Simulation summary

- GaRuMg (Pmmm): PBEsol+DMFT max. long-lived d moment (PM state) 0.169 μB, highest instantaneous on-site magnetic moment of the d electrons 1.374 μB, ratio of the quasiparticle effective mass to the band mass 1.214
- KFr<sub>3</sub>F<sub>4</sub> (Cmmm): r²SCAN electron effective mass m* 0.37 m0
- cubic SiGe (110)/cubic Si (110) junction, lattice match 2: r2SCAN+rVV10 work of separation per unit interface area 2.71 J m⁻², minimum atom–atom separation across the interface 2.36 Å, interface dipole barrier -0.04 eV
- Cd2AsP (P21/c): HSE06 computed lowest direct bandgap 1.07 eV, density 6.03 g/cc
- HgAg<sub>2</sub>GeTe<sub>4</sub> (I-4), n-type carriers: r2SCAN + spin-orbit coupling (remark: The undoped crystal's own electrons and holes change the coefficient by 10 μV/K or more up to 10¹⁸ per cm³ at 300 K, up to 10¹⁹ at 600 K and up to 10²⁰ at 900 K, and the second set's often at heavier doping and lower temperature too. Those values hang on the gap, and on giving electrons and holes the same relaxation time. r2SCAN usually makes a gap too narrow. HSE06 gives these bands a gap of 0.33 eV) Seebeck coefficient S at room temperature and doping concentration 1e+18 cm⁻³ -85 μV/K, Seebeck coefficient S at room temperature and doping concentration 1e+19 cm⁻³ -72 μV/K, Seebeck coefficient S at room temperature and doping concentration 1e+20 cm⁻³ -64 μV/K
- Ca<sub>2</sub>Ba<sub>2</sub>Sb<sub>2</sub>O (I4/mmm): DD-r2SCANH computed band gap E<sub>g</sub> 1.32 eV
- Ba<sub>4</sub>AsS<sub>2</sub> (Cmcm), (023) surface plane: r²SCAN WF 2.13 eV
- RuMn<sub>2</sub>Sr<sub>6</sub>O<sub>12</sub> (C2/m): r2SCAN+U on-site magnetic moment m_Mn 3.04 μB, on-site magnetic moment m_Ru -1.46 μB